We ran r²SCAN on PtPdSrBa (Amm2) and found that its barium 5d density of states at the Fermi energy per eV per barium atom is 0.069, its strontium 4d density of states at the Fermi energy per eV per strontium atom is 0.059, its palladium 4d density of states at the Fermi energy per eV per palladium atom is 0.052 and its platinum 5d density of states at the Fermi energy per eV per platinum atom is 0.052.

When TiRhCuZn (F-43m) is calculated with r²SCAN, the titanium 3d density of states at the Fermi energy per eV per titanium atom is 1.46, the rhodium 4d density of states at the Fermi energy per eV per rhodium atom is 0.69, the copper 3d density of states at the Fermi energy per eV per copper atom is 0.23 and the zinc 3d density of states at the Fermi energy per eV per zinc atom is 0.013.

We ran r2SCAN+rVV10 on Y₂La₃CaSe₆ (C2/m) and found that its calcium 3d density of states at the Fermi energy per eV per calcium atom is 0.21, its lanthanum 5d density of states at the Fermi energy per eV per lanthanum atom is 0.89, its lanthanum 4f density of states at the Fermi energy per eV per lanthanum atom is 0.19, its yttrium 4d density of states at the Fermi energy per eV per yttrium atom is 0.66 and its selenium 4p density of states at the Fermi energy per eV per selenium atom is 0.064.

We ran r²SCAN on Sr4NiAu (C2/c) and found that its strontium 4d density of states at the Fermi energy per eV per strontium atom is 0.55, its nickel 3d density of states at the Fermi energy per eV per nickel atom is 0.29 and its gold 5d density of states at the Fermi energy per eV per gold atom is 0.030.

We ran r²SCAN on Sn₃AuNi₄La₂ (P4̄m2) and found that its lanthanum 5d density of states at the Fermi energy per eV per lanthanum atom is 0.79, its lanthanum 4f density of states at the Fermi energy per eV per lanthanum atom is 0.090, its nickel 3d density of states at the Fermi energy per eV per nickel atom is 0.73, its gold 5d density of states at the Fermi energy per eV per gold atom is 0.16, its tin 5s density of states at the Fermi energy per eV per tin atom is 0.044 and its tin 5p density of states at the Fermi energy per eV per tin atom is 0.55.

When VTi₂Sc (P4/mmm) is calculated with r²SCAN, the scandium 3d density of states at the Fermi energy per eV per scandium atom is 0.53, the titanium 3d density of states at the Fermi energy per eV per titanium atom is 0.77 and the vanadium 3d density of states at the Fermi energy per eV per vanadium atom is 0.54.

We ran r²SCAN on In₃PdY (Pnma) and found that its yttrium 4d density of states at the Fermi energy per eV per yttrium atom is 0.77, its palladium 4d density of states at the Fermi energy per eV per palladium atom is 0.16, its indium 5s density of states at the Fermi energy per eV per indium atom is 0.043 and its indium 5p density of states at the Fermi energy per eV per indium atom is 0.29.

When MgZn5 (P6/mmm) is calculated with r²SCAN, the zinc 3d density of states at the Fermi energy per eV per zinc atom is 0.008.

When Pb₃Lu (Pm3̄m) is calculated with r²SCAN, the lutetium 5d density of states at the Fermi energy per eV per lutetium atom is 0.67, the lutetium 4f density of states at the Fermi energy per eV per lutetium atom is 0.002, the lead 6s density of states at the Fermi energy per eV per lead atom is 0.083 and the lead 6p density of states at the Fermi energy per eV per lead atom is 0.47.

We ran r2SCAN+rVV10 on BiY₄Sb₂Se (P2/m) and found that its yttrium 4d density of states at the Fermi energy per eV per yttrium atom is 0.39, its bismuth 6s density of states at the Fermi energy per eV per bismuth atom is 0.002, its bismuth 6p density of states at the Fermi energy per eV per bismuth atom is 0.078, its antimony 5s density of states at the Fermi energy per eV per antimony atom is 0.002, its antimony 5p density of states at the Fermi energy per eV per antimony atom is 0.067 and its selenium 4p density of states at the Fermi energy per eV per selenium atom is 0.046.

When ScZr2Ga (P4/mmm) is calculated with r²SCAN, the scandium 3d density of states at the Fermi energy per eV per scandium atom is 1.00, the zirconium 4d density of states at the Fermi energy per eV per zirconium atom is 1.18, the gallium 4s density of states at the Fermi energy per eV per gallium atom is 0.009 and the gallium 4p density of states at the Fermi energy per eV per gallium atom is 0.16.

We ran r²SCAN on FeV₁₁ (Immm) and found that its vanadium 3d density of states at the Fermi energy per eV per vanadium atom is 1.10 and its iron 3d density of states at the Fermi energy per eV per iron atom is 0.45.